DFT results

hybrid DFT (HSE06) predicts that Ti2Co3Si in P63/mmc has a unit-cell volume of 142.8 Å³ and a number of formula units Z of 2.

MS1 gives YVB4 in P6/mmm a unit-cell volume (6 atoms) of 57.91 Å³ and a volume per atom of 9.652 Å³.